Computed values

Q: What does PBEsol+DMFT give for Co2AuCu2In (P3m1, #156) (under 8 GPa pressure)?
A: The linear specific heat coefficient γ is 39.468 mJ/(mol K²).

Task: estimate the r2SCAN meta-GGA result for eta-carbide Mo4Ni2C.
Answer: heat capacity at 50 K and constant volume 28.7 J/(mol K), heat capacity at 100 K and constant volume 85.4 J/(mol K), heat capacity at 200 K and constant volume 133.7 J/(mol K), heat capacity at 298 K and constant volume 151.2 J/(mol K), heat capacity at 600 K and constant volume 168.0 J/(mol K) and heat capacity at 1000 K and constant volume 172.2 J/(mol K)

Task: estimate the PBEsol+DMFT result for La2Ni2SnSiN2 (P4mm) (1 + 1 superlattice).
Answer: linear specific heat coefficient γ 9.752 mJ/(mol K²)

Q: What does r2SCAN meta-GGA give for SrTl3 (Pm-3m)?
A: The distance to the convex hull is 30 meV atom⁻¹, the E_coh is 2.32 eV per atom, the DOS at the Fermi level is 0.55 per eV per atom, the bare electronic specific heat coefficient γ is 5.20 mJ/(mol K²), the density ρ is 9.61 g/cc and the ΔEf with SOC is -0.357 eV per atom.

Task: estimate the PBEsol+DMFT result for V2CTe (P63/mmc, #194).
Answer: linear specific heat coefficient γ 12.168 mJ/(mol K²)

Q: What does r2SCAN+U give for LuWO4 (P2/c)?
A: The vibrational entropy S_vib at T = 50 K is 9.0 J/(mol K), the vibrational entropy S_vib at T = 100 K is 32.4 J/(mol K), the vibrational entropy S_vib at T = 200 K is 81.6 J/(mol K), the vibrational entropy S_vib at T = 298 K is 122.4 J/(mol K), the vibrational entropy S_vib at T = 600 K is 211.8 J/(mol K) and the vibrational entropy S_vib at T = 1000 K is 285.0 J/(mol K).

Task: estimate the r2SCAN meta-GGA result for CaZr2Zn9 (R-3m, #166).
Answer: distance to the convex hull 6 meV atom⁻¹, E_coh 2.54 eV per atom, DOS at the Fermi level 0.44 per eV per atom, bare electronic specific heat coefficient γ 12.5 mJ/(mol K²) and density ρ 6.72 g/cc

Task: estimate the PBEsol+DMFT result for the (110) surface of Co2PtNi2 (I4/mmm, #139) (t_film = 3.6 Å).
Answer: linear specific heat coefficient γ 217.05 mJ/(mol K²)

Task: estimate the r2SCAN meta-GGA result for BaZn6Ga12 (R-3m, #166).
Answer: distance to the convex hull 140 meV atom⁻¹, E_coh 2.37 eV per atom, DOS at the Fermi level 0.32 per eV per atom, bare electronic specific heat coefficient γ 14.2 mJ/(mol K²) and density ρ 6.29 g/cc

Task: estimate the r2SCAN meta-GGA result for Zr-Hf-P glass (34 at.% Hf and 13 at.% P, balance Zr) (remark: a learned potential made the glass; some cells are partly ordered).
Answer: DOS at the Fermi level 0.96 per eV per atom and bare linear-in-T coefficient of the electronic specific heat 2.8 ×10⁻⁴ k_B/K per atom

Task: estimate the r2SCAN meta-GGA result for Ca6NbO8 (Fm-3m, #225).
Answer: vibrational entropy S_vib at T = 50 K 9 J/(mol K), vibrational entropy S_vib at T = 100 K 54 J/(mol K), vibrational entropy S_vib at T = 200 K 184 J/(mol K), vibrational entropy S_vib at T = 298 K 297 J/(mol K), vibrational entropy S_vib at T = 600 K 532 J/(mol K) and vibrational entropy S_vib at T = 1000 K 718 J/(mol K)

Q: What does r2SCAN+rVV10 give for Cr(N2H5)2(SO4)2 (P-1, #2)?
A: The heat capacity at 50 K and constant volume is 50 J/(mol K), the heat capacity at 100 K and constant volume is 120 J/(mol K), the heat capacity at 200 K and constant volume is 212 J/(mol K), the heat capacity at 298 K and constant volume is 278 J/(mol K), the heat capacity at 600 K and constant volume is 410 J/(mol K) and the heat capacity at 1000 K and constant volume is 495 J/(mol K).